{"compound": "Y2Pt3In5", "space_group": "Cmc2_1, orthorhombic", "method": "r²SCAN", "volume of the conventional unit cell (Z = 4) [Å³]": 860.4, "volume per atom [Å³]": 21.51}
{"compound": "SmCo9Si4", "space_group": "I4/mcm", "method": "GGA-PBE", "cell volume V (Z = 4) [Å³]": 682.1, "volume per atom [Å³]": 12.18}
{"compound": "KRbCd2Rh2Cl12", "space_group": "C2", "method": "PET-OMat-S (machine-learned potential)", "unit-cell volume [Å³]": 1077, "number of atoms in the cell": 36}
{"compound": "AuTe2Cl", "space_group": "Cmcm, orthorhombic", "method": "r²SCAN+rVV10", "unit-cell volume (16 atoms) [Å³]": 432.8, "volume per atom [Å³]": 27.05}
{"compound": "YBiO3", "space_group": "R3c, rhombohedral", "method": "r²SCAN+rVV10", "volume of the conventional unit cell (hexagonal axes) [Å³]": 465.0, "number of atoms in the cell": 30}
{"compound": "Zn2Hg2SeSTe2", "space_group": "Pmm2", "method": "PBE+D3(BJ)", "volume of the unit cell [Å³]": 223.8, "number of formula units Z": 1, "volume per atom [Å³]": 27.98}
{"compound": "NbMo4", "space_group": "I4/m, tetragonal", "method": "r²SCAN+rVV10", "volume of the conventional unit cell (Z = 2) [Å³]": 159.3, "volume per atom [Å³]": 15.93}
{"compound": "Hf3WN4", "space_group": "Pm-3m, cubic", "method": "r²SCAN", "volume of the conventional unit cell (Z = 1) [Å³]": 89.84, "volume per atom [Å³]": 11.23}